DFT results

SevenNet-l3i5 (machine-learned potential) gives AuNiB [Pmn2_1, no. 31] (remark: doubtful: it relaxed to a cell whose proportions differ from the given one's by over 8%) a volume of the unit cell (Z = 2) of 73.34 Å³.